Computed values

crystal  space group  theory  effective hole mass for density of states calculations [m_0]  valence band effective density of states Nv at 300 K [cm^-3]  splitting of the top two valence bands [eV]
ordered Hf₀.₅Zr₀.₅S₃  Pm  r2SCAN+rVV10  2.2  8.2e+19  0.00
Ag2SbBr5  Cm  r2SCAN+rVV10  5.9  3.6e+20  0.28
sodium gold iodide (NaAuI₆)  P1̄  r2SCAN+rVV10  3.3  1.5e+20  0.08
ordered Sn₀.₅Ge₀.₅S  P2₁/m  r2SCAN+rVV10  0.81  1.8e+19  0.46